PdTe2 [P-3m1], +3% biaxial strain in the (10-10) plane by PBEsol+DMFT => maximum dynamically screened moment of a d shell in the paramagnetic state 0.032 μB, largest equal-time local magnetic moment of any d shell 0.824 μB, mass enhancement m*/m 1.019
Ca3Mo2O7 [I4/mmm] by PBEsol+DMFT => maximum dynamically screened moment of a d shell in the paramagnetic state 0.572 μB, largest equal-time local magnetic moment of any d shell 1.763 μB, mass enhancement m*/m 1.543
Co6Al [R-3], at 1.5 GPa by PBEsol+DMFT => maximum dynamically screened moment of a d shell in the paramagnetic state 1.038 μB, largest equal-time local magnetic moment of any d shell 1.660 μB, mass enhancement m*/m 3.311
Ni2AuZn [I4/mmm], -2.25% biaxial strain parallel to (001) by PBEsol+DMFT => maximum dynamically screened moment of a d shell in the paramagnetic state 0.198 μB, largest equal-time local magnetic moment of any d shell 0.970 μB, mass enhancement m*/m 1.842
Ba2LaFeO6 [Fm-3m], Rb substituting for Ba, 1 in 8 by PBEsol+DMFT (remark: not the ground state) => maximum dynamically screened moment of a d shell in the paramagnetic state 2.895 μB, largest equal-time local magnetic moment of any d shell 3.158 μB
Ti2VMoSe8 [Pmm2] by PBEsol+DMFT => maximum dynamically screened moment of a d shell in the paramagnetic state 0.396 μB, largest equal-time local magnetic moment of any d shell 1.858 μB, mass enhancement m*/m 1.320
BaZrPd2Sb2 [P-3m1], +3% equibiaxial strain in (0001), other strain components zero by PBEsol+DMFT => maximum dynamically screened moment of a d shell in the paramagnetic state 0.007 μB, largest equal-time local magnetic moment of any d shell 0.688 μB, mass enhancement m*/m 1.007
MgCu2SiS4 [Pmn21], Pd-on-Cu substitution (Pd_{Cu}), on 1 of 8 sublattice sites by PBEsol+DMFT => maximum dynamically screened moment of a d shell in the paramagnetic state 0.023 μB, largest equal-time local magnetic moment of any d shell 0.402 μB
Ni7Pd2 [P-31m] by PBEsol+DMFT => maximum dynamically screened moment of a d shell in the paramagnetic state 0.417 μB, largest equal-time local magnetic moment of any d shell 1.047 μB, mass enhancement m*/m 2.539
Mn23C6 [Fm-3m], at 1.5 GPa by PBEsol+DMFT => maximum dynamically screened moment of a d shell in the paramagnetic state 1.077 μB, largest equal-time local magnetic moment of any d shell 2.294 μB, mass enhancement m*/m 1.703
V5S4 [I4/m], (101)-oriented surface, thickness t = 5.9 Å by PBEsol+DMFT => maximum dynamically screened moment of a d shell in the paramagnetic state 0.654 μB, largest equal-time local magnetic moment of any d shell 2.036 μB, mass enhancement m*/m 1.510
Fe2Te [Cmcm], cell parameters taken from Ni2Te by PBEsol+DMFT => maximum dynamically screened moment of a d shell in the paramagnetic state 0.608 μB, largest equal-time local magnetic moment of any d shell 1.961 μB, mass enhancement m*/m 1.817
NbPt2 [Fd-3m] by PBEsol+DMFT => maximum dynamically screened moment of a d shell in the paramagnetic state 0.329 μB, largest equal-time local magnetic moment of any d shell 1.800 μB, mass enhancement m*/m 1.169
LaNiSnN [P4/nmm] by PBEsol+DMFT => maximum dynamically screened moment of a d shell in the paramagnetic state 0.074 μB, largest equal-time local magnetic moment of any d shell 0.943 μB, mass enhancement m*/m 1.209
D022 WNi3 by PBEsol+DMFT => maximum dynamically screened moment of a d shell in the paramagnetic state 0.055 μB, largest equal-time local magnetic moment of any d shell 1.051 μB, mass enhancement m*/m 1.171
Ti9In3O2 [P-3m1] by PBEsol+DMFT => maximum dynamically screened moment of a d shell in the paramagnetic state 0.348 μB, largest equal-time local magnetic moment of any d shell 1.671 μB